1. HfRuGa5 (P4/mmm): vdW-DF3-opt1 unit cell volume 116.0 Å³, number of atoms in the cell 7
2. β-Ga2O3 (C2/m): r2SCAN0 conventional cell volume (Z = 4) 205.6 Å³
3. RbLaSe2 (R-3m): PET-OMAD-S (machine-learned potential) unit cell volume (hexagonal axes) 398.1 Å³, number of atoms in the cell 12
4. CrNi5 (F-43m): r2SCAN+rVV10 (remark: not the ground state) unit cell volume (24 atoms) 274.9 Å³, volume per atom 11.46 Å³
5. MnHg8O (C2/m): r2SCAN conventional cell volume 970.0 Å³, number of atoms in the cell 40, volume per atom 24.25 Å³
6. Ge2SSe (P21/m): LDA cell volume 160.8 Å³, number of formula units Z 2
7. TlTe3 (P4/mbm): r2SCAN+rVV10 unit cell volume 259.0 Å³, number of atoms in the cell 8
8. LiTlPbO4 (Imma): r2SCAN unit cell volume 401.5 Å³, number of formula units Z 4
9. Na4BiPu3S8 (R-3m): r2SCAN unit cell volume (hexagonal axes, 48 atoms) 1146 Å³
10. CaEu2H6 (P-6): r2SCAN volume of the conventional unit cell 115.1 Å³, number of atoms in the cell 9
11. Pd8Zn2Sb (C2/m): PET-OMat-S (machine-learned potential) cell volume 342.6 Å³, number of formula units Z 2
12. Ga2Al2B3P7 (Imm2): SevenNet-0 (machine-learned potential) cell volume 461.4 Å³, number of atoms in the cell 28, volume per atom 16.48 Å³
13. Sr4Cr2InO9 (Fmm2): PBE+U unit cell volume (64 atoms) 889.0 Å³
14. HfMo2C3 (P-3m1): BEEF-vdW volume of the conventional unit cell (6 atoms) 66.32 Å³
15. Bi3In4S10 (P-1): r2SCAN conventional cell volume (68 atoms) 1598 Å³
16. MgFe2SiP (I4mm): vdW-DF2 unit cell volume 142.4 Å³, number of formula units Z 2
17. MgZnTe2 (Cm): MACE-MPA-0 (machine-learned potential) unit cell volume (16 atoms) 516.8 Å³
18. InGa2BP4 (R3m): LDA cell volume (hexagonal axes, Z = 3) 449.7 Å³
19. Ir2B (P63/mmc): SevenNet-0 (machine-learned potential) (remark: doubtful: it relaxed to a cell whose proportions differ from the given one's by over 8%) cell volume V (Z = 2) 70.37 Å³, volume per atom 11.73 Å³
20. Y6CoTe2 (Amm2): r2SCAN unit cell volume (Z = 2) 484.6 Å³
21. Ti2N2O (Cmc21): PBEsol unit cell volume (20 atoms) 325.3 Å³
22. HfScInAl (I4/mmm): PBEsol volume of the unit cell 316.4 Å³, number of atoms in the cell 16
23. NaLiSb2O6 (P-31m): HSE06 cell volume V 132.3 Å³, number of formula units Z 1
24. CoNiGe2 (Pmn21): r2SCAN unit cell volume (8 atoms) 104.4 Å³
25. Zn2GaBiO6 (R3): PBEsol+D3(BJ) cell volume V (hexagonal axes) 332.0 Å³, number of formula units Z 3
26. Rb2Ce2ZnTe5 (Cmcm): r2SCAN+rVV10 volume of the unit cell (40 atoms) 1530 Å³
27. C7H8N4S (P21): HSE06+D3 unit cell volume (40 atoms) 407.0 Å³, volume per atom 10.18 Å³
28. BaGa3Sn (I4mm): r2SCAN unit cell volume (10 atoms) 249.4 Å³, volume per atom 24.94 Å³
29. K3La3ZrS8 (R-3m): r2SCAN+rVV10 volume of the unit cell (hexagonal axes, Z = 3) 1314 Å³
30. RbTlCoI4 (P21/m): r2SCAN+U+rVV10 cell volume V 562.7 Å³, number of formula units Z 2
31. CoNiB (Aem2): PBEsol cell volume V (Z = 8) 201.4 Å³
32. ScAl2N3 (P63mc): PBEsol unit cell volume 139.8 Å³, number of formula units Z 2